According to GGA-PBEsol, trigonal PrSmO3 [P3m1] (remark: another spin order may be lower) has a magnetic moment per formula unit of 7.0 μB.
At the LAK level, orthorhombic Co4AgFe [Pmm2] (remark: another spin order may be lower) shows a magnetic moment of 10.19 μB per formula unit.
At the r²SCAN level, monoclinic Y5S6 [C2/m] shows a magnetic moment of 0.00 μB per formula unit.
According to r²SCAN, tetragonal ThMn2B2C [I4/mmm] has a net moment per formula unit of 0.00 μB.
According to r²SCAN, orthorhombic vanadium(III) oxide (V2O3) [Fddd] has a magnetic moment of 0.00 μB/formula unit.
According to GGA-PBE, tetragonal Co3Pd2 [I4/mmm] has a magnetic moment of 6.02 μB per formula unit.
At the r²SCAN level, Mg2Tl [P-62m] shows a total magnetic moment of 0.00 μB per formula unit.
At the r²SCAN level, tetragonal La2FeO4 [I4/mmm] (remark: other calculations of this phase find no net moment) shows a total spin moment of 3.54 μB/formula unit.